Simulation summary

Compound, Space group, Method, Result
La2TaN3O, Immm, DFT (r2SCAN), volume of the unit cell 207.9 Å³; number of atoms in the cell 14
TaWS2Se2, P-6m2, DFT (LDA), volume of the unit cell 113.4 Å³; number of formula units Z 1